[DFT-PBEsol] Cu2In4SbPS4 [C222, No. 21]: bulk modulus B0 = 65 GPa